Computed values

1. trigonal Cu2 Se3 Si1 (P31): r2SCAN+D4 cell volume (18 atoms) 367.7 Å³, volume per atom 20.43 Å³
2. monoclinic Bi2 Li1 O6 Pa1 (P21/c): DFT-r2SCAN volume of the conventional unit cell (Z = 2) 315.6 Å³, volume per atom 15.78 Å³
3. orthorhombic N5 Nb1 Ti4 (Immm): vdW-DF2 unit-cell volume 210.2 Å³, number of formula units Z 2
4. rhombohedral Al1 Ga3 O6 (R3): DFT-PBE cell volume (hexagonal axes, 30 atoms) 291.5 Å³, volume per atom 9.717 Å³